Task: estimate the r²SCAN result for arsenic (space group No. 12).
Answer: volume of the unit cell (2 atoms) 39.70 Å³ and volume per atom 19.85 Å³

Q: What does SevenNet-l3i5+D3(BJ) (machine-learned potential) give for K2CaBr4 (space group No. 12)?
A: The unit cell volume (14 atoms) is 455.4 Å³.

Q: What does PBE give for ScZnInO4 (space group R3m)?
A: The unit cell volume (hexagonal axes, 21 atoms) is 274.8 Å³.

Task: estimate the HSE06 result for Cs2Rb2Na8As3P (space group Fmm2).
Answer: cell volume 2079 Å³ and number of formula units Z 4

Task: estimate the r²SCAN result for NiTi2S4 (space group Pm).
Answer: unit cell volume (14 atoms) 240.4 Å³

Task: estimate the LDA result for WO2Cl (space group No. 123).
Answer: unit cell volume 67.79 Å³, number of atoms in the cell 4 and volume per atom 16.95 Å³

Q: What does PBEsol give for LaRhGe (space group No. 12)?
A: The volume of the conventional unit cell (Z = 4) is 256.6 Å³ and the volume per atom is 21.39 Å³.

Q: What does PET-OMat-S (machine-learned potential) give for CoCr2Se4 (space group No. 12)?
A: The volume of the conventional unit cell (14 atoms) is 254.3 Å³.

Q: What does r²SCAN give for In2Ga3Al2N7 (space group R3m)?
A: The unit cell volume (hexagonal axes, 42 atoms) is 516.0 Å³.

Task: estimate the PBEsol result for La4Cu2O (space group No. 139).
Answer: volume of the unit cell (14 atoms) 343.2 Å³

Q: What does r²SCAN give for NaRuO(AsO4) (space group No. 15)?
A: The cell volume V is 382.4 Å³, the number of atoms in the cell is 32 and the volume per atom is 11.95 Å³.

Q: What does r²SCAN give for AuZn5 (space group P4/mmm)?
A: The conventional cell volume (Z = 1) is 89.02 Å³ and the volume per atom is 14.84 Å³.